Calculated properties

Within r2SCAN, double perovskite OsLa2NaO6 is found to have a maximum local moment m_max of 1.36 μ_B, a μ0M of 0.00 T and an energy gain of the FM state over the most stable alternative spin configuration of -12 meV per magnetic atom. Within r2SCAN, NiIr7 (Fm-3m) is found to have a maximum local moment m_max of 1.15 μ_B, a μ0M of 0.27 T, a magnitude of the spin polarization at the Fermi level of 12 % and an energy gain of the FM state over the most stable alternative spin configuration of 200 meV per magnetic atom. Pr4Re6O19 (I23) was studied in r2SCAN (remark: 4f moments left out), where its maximum local moment m_max equals 0.46 μ_B, its μ0M equals 0.00 T, its magnitude of the spin polarization at the Fermi level equals 0.00 % and its energy gain of the FM state over the most stable alternative spin configuration equals -14 meV per magnetic atom. Fe6GaAl5 (Cmmm) was studied in r2SCAN, where its maximum local moment m_max equals 2.49 μ_B, its μ0M equals 0.00 T, its magnitude of the spin polarization at the Fermi level equals 0.00 % and its energy gain of the FM state over the most stable alternative spin configuration equals -121 meV per magnetic atom. Within r²SCAN+rVV10, CsTi18Ru2Bi8O (P-3m1) (remark: the magnetic order is undecided) is found to have a maximum local moment m_max of 0.39 μ_B, a μ0M of 0.00 T, a magnitude of the spin polarization at the Fermi level of 0.00 % and an energy gain of the FM state over the most stable alternative spin configuration of -1 meV per magnetic atom. VCrF7 (P-1) was studied in r²SCAN+U+rVV10, where its maximum local moment m_max equals 2.23 μ_B, its μ0M equals 0.00 T and its energy gain of the FM state over the most stable alternative spin configuration equals -3 meV per magnetic atom. Within r2SCAN, OsMn3Nb (P21) is found to have a maximum local moment m_max of 3.95 μ_B, a μ0M of 0.00 T, a magnitude of the spin polarization at the Fermi level of 4 % and an energy gain of the FM state over the most stable alternative spin configuration of -111 meV per magnetic atom. OsRhPb2O6 (C2/m) was studied in r2SCAN, where its maximum local moment m_max equals 1.17 μ_B, its μ0M equals 0.00 T and its energy gain of the FM state over the most stable alternative spin configuration equals -15 meV per magnetic atom. RuHgCu2Se4 (R-3m) was studied in r²SCAN+rVV10 (remark: the magnetic order is undecided), where its maximum local moment m_max equals 0.64 μ_B, its μ0M equals 0.00 T, its magnitude of the spin polarization at the Fermi level equals 0.00 % and its energy gain of the FM state over the most stable alternative spin configuration equals -4 meV per magnetic atom. TaRuO5 (P21/c) was studied in r2SCAN, where its maximum local moment m_max equals 1.07 μ_B, its μ0M equals 0.00 T and its energy gain of the FM state over the most stable alternative spin configuration equals -186 meV per magnetic atom. RuMnSb2 (Pnnm) was studied in r²SCAN+rVV10, where its maximum local moment m_max equals 3.65 μ_B, its μ0M equals 0.54 T, its magnitude of the spin polarization at the Fermi level equals 7 % and its energy gain of the FM state over the most stable alternative spin configuration equals 6.6 meV per magnetic atom. Within r²SCAN+U+rVV10, Fe15O16 (P-1) is found to have a maximum local moment m_max of 3.62 μ_B, a μ0M of 0.00 T and an energy gain of the FM state over the most stable alternative spin configuration of -77 meV per magnetic atom. NiUO4 (Imma) was studied in r²SCAN+U, where its maximum local moment m_max equals 1.69 μ_B, its μ0M equals 0.00 T and its energy gain of the FM state over the most stable alternative spin configuration equals -3 meV per magnetic atom. Within r²SCAN+U, MoFe3O6 (R3) is found to have a maximum local moment m_max of 3.91 μ_B, a μ0M of 0.22 T and an energy gain of the FM state over the most stable alternative spin configuration of -258 meV per magnetic atom. Within r2SCAN, Fe2W4Ge (I4/mmm) (remark: the magnetic order is undecided) is found to have a maximum local moment m_max of 2.80 μ_B, a μ0M of 0.60 T, a magnitude of the spin polarization at the Fermi level of 16 % and an energy gain of the FM state over the most stable alternative spin configuration of 0.0 meV per magnetic atom. Within r2SCAN, NiCoMnSi (F-43m) is found to have a maximum local moment m_max of 3.55 μ_B, a μ0M of 1.50 T, a magnitude of the spin polarization at the Fermi level of 7 % and an energy gain of the FM state over the most stable alternative spin configuration of 103 meV per magnetic atom.